Computed values

Fe₂LiNaSi₄O₁₂ (#5)
functional: r²SCAN+U
energy above hull (E_hull): 4 meV/atom
calculated density: 3.48 g/cm3

WSi₅C₆ (#156)
functional: r²SCAN+D3(BJ)-ATM
ΔH_f: -0.2 eV atom⁻¹

cubic gallium(III) phosphide, O_P–V_P center
functional: r2SCAN
remark: the host may rearrange around O_P–v_P(+2); the host may rearrange around O_P–v_P(0); O_P–v_P can rearrange into a lower defect
(0/+2) charge transition level above the VBM: 0.41 eV

ordered Ge₀.₇₅Si₀.₂₅O₂ (#145)
functional: HSE06
calculated electronic band gap: 5.7 eV

Sn₂HfSe₄ (#55), temperature: 900, bands: hse06, carriers: electrons, doping: 19
functional: AMSET without the carriers' screening of phonons (r²SCAN's bands fitted to HSE06's, with spin-orbit coupling)
Seebeck coefficient calculated with AMSET at 900 K and an electron concentration of 10¹⁹ cm⁻³: -525 μV/K
peak n-type thermoelectric power factor S²σ at 900 K from AMSET: 15.8 μW/(cm K²)
AMSET power factor at 900 K and optimal electron doping along the most favourable axis: 43.7 μW/(cm K²)
thermoelectric power factor (PF) anisotropy ratio, best/worst axis, with electron doping optimised for the best axis (AMSET, T = 900 K): 24.3
ZT at optimal n-type doping (T = 900 K, assumed κ_L): 0.98

AgCuZnSnSe4 (I-4), F on Se's site
functional: DD-RSH-CAM
(-1/+1) charge transition level above the VBM: 0.78 eV
(-1/+1) charge transition level below the CBM: 0.27 eV

InLiCsBr₃ (#11)
functional: r²SCAN+rVV10
average electron effective mass: 1.10 m0

Heusler MnRh₂Ge (#225)
functional: optB86b-vdW
ΔH_f: -0.4 eV atom⁻¹